r2SCAN+U gives CuNiO2 [C2/m] a rigidity modulus of 70 GPa and a Young's modulus of 185 GPa.
r2SCAN+U shifted to the HSE06 gap gives monoclinic ULiSiO5 [C2/c, monoclinic] a long-wavelength limit of the optical refractive index n_∞ of 1.80, an ion-clamped dielectric constant of 3.24, a refractive index at 589 nm of 1.83, a long-wavelength Δn of 0.061, a birefringence at a wavelength of 589 nm of 0.066 and a ν_d of 35.
r2SCAN with HSE06 band edges gives substitutional Al on the Be site (Al_Be) in tetragonal BeCN2 [I-42d, tetragonal] (chemical potentials set by the host's decomposition products) a formation energy (charge +1, Fermi level at VBM) of -1.32 eV, a formation energy (charge 0, Fermi level at VBM) of 3.09 eV, a formation energy (charge -1, Fermi level at VBM) of 6.10 eV, a formation energy (charge -2, Fermi level at VBM) of 11.88 eV and a formation energy (charge -3, Fermi level at VBM) of 16.03 eV.
r2SCAN+rVV10 with HSE06 band edges predicts that O on Se's site in Sn2P2Se6 [P21/c] (site 4e at 0.1 0.19 0.94) has a zero-phonon line for hole capture in charge state -2 of 0.94 eV, a Franck-Condon shift d_FC for capture of a hole by a center of charge -2 of 0.62 eV, an average phonon energy for hole capture in charge state -2 of 23 meV, a lower limit of the Huang-Rhys parameter for hole capture at q = -2 of 27.7 and a classical barrier height E_b for nonradiative h⁺ capture at q = -2 of 0.04 eV.
r2SCAN+rVV10 predicts that trigonal RuTlLiBr6 [P312, trigonal] has an E_above_hull of 55 meV atom⁻¹, an atomisation energy per atom of 2.94 eV atom⁻¹, a ρ_calc of 4.95 g cm⁻³ and a spin-orbit-corrected formation energy per atom of -0.746 eV atom⁻¹.
GGA-PBEsol predicts that monoclinic In3NPSb [Cm, monoclinic] has an a-axis length of 6.954 angstrom, a lattice constant b of 4.036 angstrom, a unit cell dimension c of 10.43 angstrom, a ρ_calc of 5.797 g cm⁻³, a mean NN distance of 2.403 angstrom and an average distance from P to its 4 nearest neighbors of 2.511 angstrom.
r²SCAN predicts that orthorhombic BeCd2O3(110) [Cmc21, orthorhombic] (terminated by O over CdBeO) has an average surface stress (f_xx + f_yy)/2 (positive in tension) of -1.0 N/m.
r²SCAN gives orthorhombic AlRu4Mn3 [Pmmm, orthorhombic] a magnetic moment of 0.42 μB/atom.
r2SCAN+rVV10 gives monoclinic NbBaNaSe4 [P21/m, monoclinic] an electron occupation of the 5p subshell per barium atom of 6.0, a barycentre of the filled part of the Ba 5p band referenced to the valence band edge E_v of -12.57 eV, an electron occupation of the 4d subshell per niobium atom of 4.0, an electron occupation of the 4p subshell per selenium atom of 4.8 and a barycentre of the filled part of the Se 4p band referenced to the valence band edge E_v of -1.77 eV.
HSE03 gives Zn3Pt6CoNi2 [C2/m] (on the lattice of Mg3Pt6CoNi2) a density of electronic states g(E) within roughly 0.4 eV on either side of the Fermi level of 0.284 states/eV per atom, a degree of spin polarisation around E_F of -19.31 % and a highest spin magnetic moment among all atomic sites of 2.602 μB.
r2SCAN+rVV10 predicts that triclinic C2H8ONI [P-1, triclinic] has an electron occupation of the 2p subshell per nitrogen atom of 3.9, a barycentre of the filled part of the N 2p band referenced to the valence band edge E_v of -8.15 eV, an electron occupation of the 5p subshell per iodine atom of 5.7 and a barycentre of the filled part of the I 5p band referenced to the valence band edge E_v of -0.57 eV.
r²SCAN predicts that SrGaS3 [P-1] has a formation energy per atom of -1.38 eV atom⁻¹.
r²SCAN gives rhombohedral ZnAu4Sc2La [R-3m, rhombohedral] a L* of 77, a CIE a* of 5, a CIELAB b* of 6 and a CIELAB chroma C* of 8.
r²SCAN predicts that orthorhombic Au3Lu [Pmmn, orthorhombic] has an interband contribution to ε_2 at 3 eV of 7.4 and an interband contribution to ε_2 at 5 eV of 6.9.
MGGAC predicts that BaVMnP2 [I-4m2] (-2.25% biaxial strain in the (001) plane) (remark: doubtful) has a density of electronic states g(E) within roughly 0.2 eV on either side of the Fermi level of 0.331 states/eV per atom, a degree of spin polarisation around E_F of -36.56 % and a highest spin magnetic moment among all atomic sites of 3.322 μB.
BEEF-vdW predicts that MgFeIr [Imma] (spins parallel) has a density of electronic states g(E) within roughly 0.4 eV on either side of the Fermi level of 0.816 states/eV per atom, a degree of spin polarisation around E_F of -17.32 % and a highest spin magnetic moment among all atomic sites of 2.108 μB.
r²SCAN gives orthorhombic Pd2BaSi [Pmmn, orthorhombic] a DOS at E_F of 0.37 per eV per atom.
r²SCAN gives tetragonal Mo2SmTlO8 [P4/nnc, tetragonal] a zz component of the Tl electric-field-gradient tensor in its principal axis system of 7.51 ×10²¹ V/m², a Tl quadrupolar asymmetry parameter η_Q of 0.00, a zz component of the Mo electric-field-gradient tensor in its principal axis system of -5.50 ×10²¹ V/m², a Mo quadrupolar asymmetry parameter η_Q of 0.00, an absolute value of the nuclear quadrupole coupling constant of molybdenum of 2.93 MHz and a highest ν_NQR(Mo) of 0.878 MHz.
r2SCAN + spin-orbit coupling gives conduction electrons in orthorhombic PbCs2O3 [Cmcm, orthorhombic] a S (300 K, doping 1e+18 cm⁻³) of -412 μV/K, a S (300 K, doping 1e+19 cm⁻³) of -221 μV/K, a S (300 K, doping 1e+20 cm⁻³) of -74 μV/K and a S (300 K, doping 1e+21 cm⁻³) of -22 μV/K.
rSCAN predicts that cubic GaFeSi [F-43m, cubic] (remark: doubtful: a missing or small moment may come from starting with too little spin, or none) has a formation energy per atom of 0.13 eV atom⁻¹.
r²SCAN predicts that trigonal BaAs2O6 [P-31m, trigonal] has a one-dimensional rms displacement of Ba atoms at 298 K of 0.088 angstrom, a one-dimensional rms displacement of As atoms at 298 K of 0.062 angstrom and a one-dimensional rms displacement of O atoms at 298 K of 0.080 angstrom.
r2SCAN+rVV10 predicts that a-Ge38Si25Te29Se8 (remark: a learned potential made the glass) has a volumetric mass density of 4.621 g cm⁻³, a Young's modulus of 41.713 GPa, an average coordination number Z of 3.280, a bond length (mean) of 2.510 angstrom and a formation energy of 0.060 eV atom⁻¹.
HSE gives rhombohedral NiSrF6 [R-3m, rhombohedral] (-1.5% (11-20) biaxial strain) a theoretical E_g^dir of 3.752 eV.
r²SCAN predicts that rhombohedral Au3AgS2(11-23) [R-3m, rhombohedral] (remark: perhaps lowered by a distortion) has an E_surf of 0.34 J m⁻².